FrCr3Se3 in P63/m
functional: r2SCAN with spin–orbit coupling
anisotropy constant K: -0.58 MJ/m³
magnetic anisotropy energy (MAE): -0.23 meV per magnetic atom

tetragonal GaRu3V2 in P4/mmm, No. 123
functional: r2SCAN with spin–orbit coupling
anisotropy constant K: 0.13 MJ/m³
magnetic anisotropy energy (MAE): 0.032 meV per magnetic atom
net spin magnetization: 0.11 T

trigonal VYCsBr6 in P312, No. 149
functional: r2SCAN with spin–orbit coupling
anisotropy constant K: 0.0010 MJ/m³
magnetic anisotropy energy (MAE): 0.0022 meV per magnetic atom
net spin magnetization: 0.10 T

AgCrS2 in P63/mmc
functional: r2SCAN with spin–orbit coupling
anisotropy constant K: -0.34 MJ/m³
magnetic anisotropy energy (MAE): -0.17 meV per magnetic atom

rhombohedral Fe17Ce2C3 in R-3m, No. 166
functional: r2SCAN with spin–orbit coupling
anisotropy constant K: -0.53 MJ/m³
magnetic anisotropy energy (MAE): -0.049 meV per magnetic atom
net spin magnetization: 1.72 T

orthorhombic MnK2Te2 in Ibam, No. 72
functional: r2SCAN with spin–orbit coupling
anisotropy constant K: 0.044 MJ/m³
magnetic anisotropy energy (MAE): 0.049 meV per magnetic atom

trigonal AlFe8V3 in P3m1, No. 156
functional: r2SCAN with spin–orbit coupling
anisotropy constant K: -0.33 MJ/m³
net spin magnetization: 0.89 T

C18H20MnN4O8 in P-1
functional: r2SCAN with spin–orbit coupling
anisotropy constant K: 0.010 MJ/m³
magnetic anisotropy energy (MAE): 0.030 meV per magnetic atom
net spin magnetization: 0.13 T

tetragonal Zn2Rh4FeHf in P4/mmm, No. 123
functional: r2SCAN with spin–orbit coupling
anisotropy constant K: -0.53 MJ/m³
magnetic anisotropy energy (MAE): -0.38 meV per magnetic atom
net spin magnetization: 0.45 T

tetragonal AuFeTi2 in P4/mmm, No. 123
functional: r2SCAN with spin–orbit coupling
anisotropy constant K: 0.68 MJ/m³
magnetic anisotropy energy (MAE): 0.26 meV per magnetic atom

CoRu in Pmma
functional: r2SCAN with spin–orbit coupling
anisotropy constant K: 0.84 MJ/m³
magnetic anisotropy energy (MAE): 0.13 meV per magnetic atom

monoclinic Ti2MgSe4 in C2/m, No. 12
functional: r2SCAN with spin–orbit coupling
anisotropy constant K: 0.18 MJ/m³
magnetic anisotropy energy (MAE): 0.081 meV per magnetic atom
net spin magnetization: 0.16 T

tetragonal VTi2Ge in P4/mmm, No. 123
functional: r2SCAN with spin–orbit coupling
anisotropy constant K: 0.19 MJ/m³

triclinic C16H28Cl6MnN4 in P-1, No. 2
functional: r2SCAN with spin–orbit coupling
anisotropy constant K: 0.0039 MJ/m³
magnetic anisotropy energy (MAE): 0.014 meV per magnetic atom
net spin magnetization: 0.10 T

hexagonal SnCo3Zr2 in P63/mmc, No. 194
functional: r2SCAN with spin–orbit coupling
anisotropy constant K: -1.59 MJ/m³
magnetic anisotropy energy (MAE): -0.32 meV per magnetic atom

tetragonal GaV2Nb in P4/mmm, No. 123
functional: r2SCAN with spin–orbit coupling
anisotropy constant K: -0.23 MJ/m³
magnetic anisotropy energy (MAE): -0.044 meV per magnetic atom